Computed values

According to r²SCAN, GaAg2PdSc4 [R-3m] has a bare conduction-electron plasma energy E_p of 4.48 eV, a smallest eigenvalue of the unscreened plasma frequency tensor of 4.12 eV, a lowest volume plasmon energy E_p of 11.99 eV, a plasmonic figure of merit −ε′/ε″ at 633 nm of 0.03, a solar absorptance at zero transmittance of 45 % and a luminous transmittance of a 10 nm thick film of 41 %.